DFT results

| Crystal | Space group | System | Functional | Result | measured |
|---|---|---|---|---|---|
| Nb | Fd-3m | - | PBEsol+DMFT | electronic heat capacity coefficient γ 2.411 mJ/(mol K²) | Nb (bcc, Im-3m): Sommerfeld coefficient = 7.79 mJ/(mol K²) |
| tantalum titanium nitride Ta₂TiN₃ | P6₃/mmc | - | PBEsol+DMFT | electronic heat capacity coefficient γ 9.114 mJ/(mol K²) | - |
| intermetallic Co₂Ag₂Cu₃ | R3m | at 9 GPa | PBEsol+DMFT | electronic heat capacity coefficient γ 72.52 mJ/(mol K²) | - |
| intermetallic V₄Cr | R-3m | - | r2SCAN | energy above hull 17 meV/atom; cohesive energy 4.42 eV/atom; states at Fermi level 1.13 per eV per atom; unenhanced Sommerfeld coefficient 13.30 mJ/(mol K²); density 6.57 g/cm³ | - |